Simulation summary

CdPbSeTe (P3m1) by PBEsol => unit cell volume (Z = 1) 146.7 Å³
MgZr2Pt9 (P4/mmm) by r2SCAN => unit cell volume 190.8 Å³, number of formula units Z 1
FeCo6Ni (P-6m2) by r2SCAN => unit cell volume (8 atoms) 86.40 Å³
Cu2ZnGeTe2Se2 (P1) by PBEsol => unit cell volume (8 atoms) 190.9 Å³